{"formula": "Li3NbO4", "sg": "C2/m", "case": "element: Li", "xc": "DFT-r2SCAN", "average binding energy of interstitial Li [eV]": 0.03, "average Li intercalation voltage [V]": 0.03, "relative volume change on filling with lithium [%]": -1.4, "number of Li atoms inserted per formula unit": 1, "energy above the convex hull of competing phases when fully loaded with lithium [meV/atom]": 89}